CaRh2P2 in I4/mmm, no. 139 by PET-OMAD-S (machine-learned potential) => isotropic shear modulus μ (Hill approximation) 76.16 GPa, VRH-averaged elastic modulus E 193.4 GPa, C11 225.4 GPa, C12 94.48 GPa, C13 96.21 GPa, C33 237.5 GPa
antifluorite Na2O by PET-OMAD-S (machine-learned potential) => isotropic shear modulus μ (Hill approximation) 29.85 GPa, VRH-averaged elastic modulus E 74.45 GPa, C11 105.7 GPa, C12 20.82 GPa, C44 23.51 GPa, highest Γ-point phonon frequency of the simulation cell 343.3 1/cm
HgZnSe2 in P3m1, no. 156 by Stillinger-Weber (force field) => isotropic shear modulus μ (Hill approximation) 22.49 GPa, VRH-averaged elastic modulus E 59.85 GPa, C11 100.4 GPa, C12 47.18 GPa, C13 38.57 GPa, C33 84.39 GPa
Ti3Ta3Al2 in R32 by EAM (force field) => isotropic shear modulus μ (Hill approximation) 28.69 GPa, VRH-averaged elastic modulus E 79.87 GPa, C11 155.8 GPa, C12 89.17 GPa, C13 119.3 GPa, C33 146.1 GPa